Formula, Space group, Method, Remark, Total magnetic moment per formula unit [μB]
cubic ZrRu2Ge, Fm-3m, PBE, -, 0.00
tetragonal VKH2Cl2, P4/mmm, PBEsol, another spin order may be lower, 2.00
BaVCoAs2, P4/nmm, r²SCAN, -, 0.00
tetragonal Mg2CaEuLa2, I4/mmm, HSE06, another spin order may be lower, 7.84